Simulation summary

Ni6HgIn5 (space group Pmmm) was studied in r2SCAN+rVV10, from the Fermi surface, where its average unscreened plasma frequency equals 4.97 eV.

YTl3O (space group P4/nmm) was studied in r2SCAN+rVV10, from the Fermi surface, where its average unscreened plasma frequency equals 4.63 eV.

La2URu3 (space group P63/mmc) was studied in PBEsol, from the Fermi surface, where its average unscreened plasma frequency equals 1.89 eV.

NaSr2Sn3 (space group Cmcm) was studied in r2SCAN+rVV10, from the Fermi surface, where its average unscreened plasma frequency equals 2.36 eV.

Within r2SCAN, from the Fermi surface, MgTiH4 (space group R-3m) is found to have an average unscreened plasma frequency of 3.74 eV.

Lu2SbO2 (space group I4/mmm) was studied in r2SCAN+rVV10, from the Fermi surface, where its average unscreened plasma frequency equals 5.05 eV.

antiperovskite SrPt3P was studied in r2SCAN, from the Fermi surface, where its average unscreened plasma frequency equals 3.66 eV.

Within r2SCAN, from the Fermi surface, Pa3Tc3Ga8 (space group Immm) is found to have an average unscreened plasma frequency of 2.31 eV.

Within r2SCAN, from the Fermi surface, Au2ZnAl (space group Fm-3m) is found to have an average unscreened plasma frequency of 9.02 eV.

CuAg5Al2 (space group P4/mmm) was studied in r2SCAN+rVV10, from the Fermi surface, where its average unscreened plasma frequency equals 6.96 eV.

Hf2NCl2 (space group P-3m1) was studied in r2SCAN+rVV10, from the Fermi surface, where its average unscreened plasma frequency equals 4.56 eV.

Within PBE, from the Fermi surface, T2-phase Ta5GeB2 is found to have an average unscreened plasma frequency of 3.38 eV.